Calculated properties

Cr1 V15 (Cmmm, no. 65) | r²SCAN | largest on-site spin moment (sphere-integrated): 1.06 μ_B
Cl2 Cs2 Mn1 O6 V2 (Cmm2, no. 35) | r2SCAN+U | largest on-site spin moment (sphere-integrated): 4.07 μ_B